DFT results

Within SevenNet-l3i5 (machine-learned potential), TiIrAl4 intermetallic (Cmmm, no. 65) is found to have an E_form of -0.5 eV atom⁻¹.
Within r2SCAN+D3(BJ), AlLa2 intermetallic (P4/mmm, no. 123) is found to have an E_form of -0.2 eV atom⁻¹.
WSeS (P-3m1, no. 164) was studied in r2SCAN+rVV10, where its E_form equals -0.8 eV atom⁻¹.
Within r2SCAN meta-GGA, Sc2MgIn5 intermetallic (Amm2, no. 38) is found to have an E_form of -0.3 eV atom⁻¹.
Within r2SCAN meta-GGA, strontium cobalt silicide (SrCoSi) (P4/nmm, no. 129) is found to have an E_form of -0.4 eV atom⁻¹.
Ru2Si (P-62m) was studied in HSE06 hybrid DFT (remark: doubtful: it includes the strain energy of another functional's geometry), where its E_form equals -0.5 eV atom⁻¹.
Within RPBE, orthoferrite YbFeO3 is found to have an E_form of -2.0 eV atom⁻¹.
MnIr2Zn intermetallic (Fm-3m, no. 225) was studied in r2SCAN meta-GGA, where its E_form equals -0.3 eV atom⁻¹.
Within r2SCAN+rVV10, K2Mg2AsP (P4mm, no. 99) is found to have an E_form of -0.8 eV atom⁻¹.
Within r2SCAN meta-GGA, Zr5B3 (R-3m) is found to have an E_form of -0.6 eV atom⁻¹.
IrSiTe (Pbca, no. 61) was studied in r2SCAN meta-GGA, where its E_form equals -0.6 eV atom⁻¹.
Zn2SeTe (Pmn2_1, no. 31) was studied in PET-OMAD-S (machine-learned potential), where its E_form equals -0.5 eV atom⁻¹.
Within vdW-DF3-opt2, Mg4S2SeTe (I-42m, no. 121) is found to have an E_form of -1.3 eV atom⁻¹.
Within WC, SrMg5Pd2 intermetallic (Immm, no. 71) (remark: doubtful: it includes the strain energy of another functional's geometry) is found to have an E_form of -0.4 eV atom⁻¹.
sodium vanadium chloride (NaV2Cl8) (C2/m, no. 12) was studied in r2SCAN+U+rVV10, where its E_form equals -1.4 eV atom⁻¹.
Within r2SCAN+rVV10, barium strontium copper hydride (BaSrCuH5) (Ama2, no. 40) is found to have an E_form of -0.5 eV atom⁻¹.
Zr4MoCo intermetallic (I422, no. 97) was studied in PET-OMat-S (machine-learned potential), where its E_form equals -0.1 eV atom⁻¹.
Within SCAN, MgIrPtZn intermetallic (F-43m, no. 216) is found to have an E_form of -0.5 eV atom⁻¹.
Within r2SCAN meta-GGA, titanium indium oxide (Ti3InO) (Imma, no. 74) is found to have an E_form of -1.3 eV atom⁻¹.
Lu3Al2 intermetallic (P4_2/mnm, no. 136) was studied in r2SCAN meta-GGA, where its E_form equals -0.4 eV atom⁻¹.
Within AM05, La2BCl (R-3m, no. 166) is found to have an E_form of -0.8 eV atom⁻¹.
Ba2CmRuO6 (Fm-3m, no. 225) was studied in r2SCAN meta-GGA, where its E_form equals -2.6 eV atom⁻¹.
Mg3Hg3Se2Te4 (P3m1, no. 156) was studied in GGA-PBEsol, where its E_form equals -0.6 eV atom⁻¹.
Within RPA@r2SCAN, SiTe (Cmc2_1, no. 36) is found to have an E_form of 0.0 eV atom⁻¹.